{"formula": "Ba₂NiCuP₂", "sg": "P-6m2", "xc": "r²SCAN", "bulk modulus [GPa]": 69}
{"formula": "CoTiRuO₆", "sg": "P-31c", "xc": "r2SCAN+U", "electrons per atom (filled shells, O 2p)": 4.8, "band centre from the Fermi level (filled shells, O 2p) [eV]": -3.42}
{"formula": "Mg₄Sb₂O₉", "sg": "P-3c1", "case": "Sbᵢ center", "xc": "DD-RSH-CAM", "transition level above valence band (+5/+3) [eV]": 3.27, "transition level below conduction band (+5/+3) [eV]": 3.39}
{"formula": "ZrPtSi", "sg": "Pnma", "case": "interstitial platinum (Ptᵢ) diffusion, path: the easiest", "xc": "r2SCAN on a learned potential's paths", "migration barrier [eV]": 1.55}